Computed values

[r2SCAN with HSE06 band edges] wurtz-stannite Cu₂MgSiS₄, Zn_Cu defect, defect formation energy minimized over growth conditions: formation energy in the +1 charge state with the Fermi level at the valence band maximum = -0.26 eV, formation energy in the -1 charge state with the Fermi level at the valence band maximum = 4.88 eV
[DFT-HSE06] Cs3Sc2US6 (C2/m): calculated min. direct gap = 0.55 eV